Simulation summary

compound; space group; theory; maximum absolute site-projected moment within Co spheres [Bohr magnetons]
CdZnCo2F8; #65; DFT-HSE06; 2.65